DFT results

Within r²SCAN+rVV10 shifted to the HSE06 gap, AgClSe<sub>2</sub> [P2<sub>1</sub>/c] is found to have a refractive index at 589 nm (at 17° from c) of 2.85, a refractive index at 589 nm (along b) of 2.93 and a refractive index at 589 nm (at 46° from a) of 3.05. Within DFT-HSE06, K2(HF)4(HF2)F [P21/c] is found to have a computed least direct gap of 9.62 eV and a computed band gap with spin-orbit coupling of 9.61 eV. PaReCo [Imma] was studied in DFT-r2SCAN, where its net moment equals 0.00 μB/atom. The (102) surface of ZnIn2GeN4 [I-42m] was studied in r²SCAN+rVV10, where its surface energy equals 1.88 J/m2. MnCo2Ga4 [R-3m] was studied in DFT-r2SCAN, where its ratio of the second-greatest to the greatest of the three principal plasma energies equals 1, its share of sunlight that a flat surface absorbs equals 46 %, its transmittance of daylight through a film 200 nm thick equals 0.00 %, its plasmonic quality −ε1/ε2 at 555 nm equals 0.00, its reflectance at 555 nm equals 45 % and its contrast of the reflectance between polarisations at 555 nm equals 13 points. Co substituting for Sb in Cu3SbSe4 [I-42m] (1 in 4) was studied in DFT-HSE06 (remark: doubtful: the k-mesh, or the interpolation on it, may be too coarse), where its net spin moment of the cell equals 1.758 μB and its largest spin moment on one atom equals 2.356 μB. K<sub>4</sub>P<sub>2</sub>PdS<sub>8</sub> [P-1] was studied in r²SCAN+SOC, where its undoped Seebeck coefficient (900 K) equals -311 μV/K. Within DFT-r2SCAN, Y2PdAu [Amm2] is found to have a states at Fermi level with spin-orbit coupling of 0.56 per eV per atom. Within DFT-PBEsol, Ni<sub>5</sub>Ta [P-62m] (uniaxial strain ε = -1.5% along [0001]) is found to have a lowest optical phonon at the zone centre (negative if imaginary) of 148.3 cm⁻¹. Within PET-MAD-S 1.6 (machine-learned potential), Ti2W2AlC3 [P63mc] is found to have an energy of formation of -0.53 eV/atom. BaS<sub>16</sub>Ti<sub>8</sub> [P-3m1] was studied in r²SCAN+rVV10, where its interband ε2 (3 eV) equals 3.6 and its interband ε2 (5 eV) equals 8.4. Within DFT-HSE06, Al<sub>4</sub>SbSn [P4/mmm] (remark: without LO-TO splitting) is found to have a top optical phonon of 273 cm-1. Within r²SCAN, at 300 K with vibrations, O<sub>8</sub>Sr<sub>6</sub>Zr [Fm-3m] is found to have a volume at 300 K with vibrations by r2SCAN of 17.62 Å³ per atom. Interstitial zinc (Zn<sub>i</sub>) in MgTe<sub>3</sub>Zn<sub>2</sub> [Cc] (Δμ at the growth limit of lowest defect ΔH<sub>f</sub>) was studied in r²SCAN+rVV10 with HSE06 band edges (remark: further charges may be stable), where its formation energy with Fermi level in mid gap equals 2.02 eV. Within DFT-r2SCAN, Ga<sub>3</sub>O<sub>14</sub>SbSi<sub>2</sub>Sr<sub>3</sub> [P321] is found to have a rms displacement at 298 K (Si, c) of 0.071 Å, a rms displacement at 298 K (Si, perpendicular to c) of 0.072 Å, a rms displacement at 298 K (O, c) of 0.090 Å and a rms displacement at 298 K (O, perpendicular to c) of 0.100 Å. HfO<sub>12</sub>Sr<sub>4</sub>Zr<sub>3</sub> [P-1] was studied in DFT-HSE06, where its electronic permittivity equals 3.98, its refractive index equals 1.99, its birefringence equals 0.008, its reflectance below the gap equals 0.110 and its electronic polarisability equals 32.9 Å³ per formula unit.